DFT results

| formula | symmetry | case | functional | remark | result | lab value |
|---|---|---|---|---|---|---|
| Fe5Co3 | No. 5 | - | DFT-r2SCAN | - | plasma frequency 6.41 eV; rms Fermi velocity 7.19 ×10⁵ m/s; resistivity times mean free path 10.3 ×10⁻¹⁶ Ω m²; lowest plasma frequency 6.20 eV; highest plasma frequency 6.65 eV; resistivity times mean free path along best axis 9.43 ×10⁻¹⁶ Ω m² | - |
| wurtzite-stannite Cu2ZnSnS4 | - | N_S, 2a site at x = 0, y = 0.67, z = 0.38, growth conditions giving the lowest defect formation energy | r²SCAN with HSE06 band edges | further charges may be stable | formation energy with Fermi level in mid gap 2.62 eV | - |
| NpZrO3 | No. 26 | - | r²SCAN+U | - | field gradient Vzz (Zr) 7.10 ×10²¹ V/m²; field gradient's asymmetry (Zr) 0.28; quadrupole coupling size (Zr) 30.2 MHz; highest NQR line (Zr) 8.93 MHz | - |
| Sc4Rh2PtZn | No. 166 | - | DFT-r2SCAN | - | width of hyperbolic range 0.00 eV; mean interband ε2 from 800 to 2500 nm 43 | - |
| InGa3NAs3 | No. 6 | (010) in-plane biaxial strain of +1% | DFT-r2SCAN | - | lowest optical phonon at the zone centre (negative if imaginary) 59.98 cm⁻¹ | - |
| ZrS2 | No. 166 | - | vdW-DF | - | lowest optical phonon at the zone centre (negative if imaginary) 126.0 cm⁻¹ | - |
| K2CmF7 | No. 15 | - | DFT-r2SCAN | - | mean Bader charge (K) 0.91 e; mean Bader charge (Cm) 2.78 e; mean Bader charge (F) -0.66 e | - |
| Pd2CuSn | I4/mmm | -4.5% biaxial strain in the (010) plane, other dimensions held | DFT-HSE06 | - | lowest optical phonon at the zone centre (negative if imaginary) 125.6 cm⁻¹ | - |
| HfSiO4 | No. 141 | Ti_Hf–Y_Hf pair | DFT-HSE06 | - | transition level above valence band (+1/0) 0.43 eV; transition level below conduction band (+1/0) 6.81 eV; transition level above valence band (0/-1) 0.49 eV; transition level below conduction band (0/-1) 6.76 eV; transition level above valence band (-1/-2) 4.13 eV; transition level below conduction band (-1/-2) 3.11 eV | - |
| monoclinic WO2 | - | - | AM05 | - | lattice constant a 5.566 Å; lattice constant b 4.896 Å; lattice constant c 5.654 Å; cell angle β 120.95 degrees | a = 4.86, c = 2.77 Å (distorted rutile, rutile-type subcell of distorted form, on the paper's own axes) |
| La2Ru2Ga | No. 64 | - | DFT-r2SCAN | - | density 8.31 g/cm³ | - |
| HfPt8 | No. 139 | - | DFT-r2SCAN | - | energy of formation -0.6 eV per atom | - |
| GeP2Se6 | No. 146 | - | r²SCAN+rVV10 | - | mean on site force constant (Ge) 113 N/m; mean on site force constant (P) 277 N/m; mean on site force constant (Se) 116 N/m | - |
| YNb0.25Ta0.75O4 | No. 15 | chemically disordered alloy | DFT-r2SCAN | - | mixing energy 0.2 meV/atom; interaction parameter 0.007 eV per shared site; density 7.03 g/cm³; volume above Vegard's law 0.0 % | - |
| Ac2O2(O2) | No. 12 | - | DFT-r2SCAN | - | shear modulus 48 GPa; Young's modulus 125 GPa | - |
| hexagonal LiO | - | (11-20) in-plane biaxial strain of +1% | DFT-r2SCAN | - | lowest optical phonon at the zone centre (negative if imaginary) 127.2 cm⁻¹; mean electronic relative permittivity 2.862; long-wavelength refractive index (mean over directions) 1.692 | - |
| InB3N2As2 | No. 38 | - | DFT-HSE06 | doubtful: it relaxed to a cell whose proportions differ from the given one's by over 8%; without LO-TO splitting | top optical phonon 1444 cm⁻¹ | - |
| CaB4O6F2 | P-1 | - | DFT-r2SCAN | - | energy above hull 1 meV/atom; cohesive energy 6.46 eV/atom; density 2.36 g/cm³ | - |
| Ti3NbFe4 | P4/mmm | - | r²SCAN + spin-orbit coupling | - | magnetic anisotropy constant -0.21 MJ/m³; magnetic anisotropy energy -0.036 meV per magnetic atom; spin magnetisation 0.27 T | - |
| beta-SiC | - | - | BLYP | - | lattice constant a 4.412 Å | a = 4.348 Å (β (sphalerite), 298 K) |
| Sr2YbTaO6 | No. 14 | absolute temperature 300 K | DFT-r2SCAN | - | frequency below which heat is carried (50%) 56 cm-1; frequency below which heat is carried (90%) 157 cm-1 | - |
| C8H6CrO3 | No. 14 | - | r²SCAN+rVV10 shifted to the HSE06 gap | - | refractive index at 589 nm (at 52° from a) 1.87; refractive index at 589 nm (at 21° from c) 1.93; refractive index at 589 nm (along b) 1.94 | - |
| TaBr5 | No. 12 | - | r²SCAN+rVV10 shifted to the HSE06 gap | - | refractive index at long wavelengths 2.24; electronic permittivity 5.03; refractive index at 589 nm 2.43; birefringence at long wavelengths 0.127; birefringence at 589 nm 0.197; Abbe number 7.2 | - |
| Ag2CdGeTeSe3 | No. 8 | V_Cd, under the most favorable growth conditions for the defect | r²SCAN+rVV10 with HSE06 band edges | - | formation energy with Fermi level at valence band top (charge 0) 1.09 eV; formation energy with Fermi level at valence band top (charge -1) 1.39 eV; formation energy with Fermi level at valence band top (charge -2) 1.70 eV | - |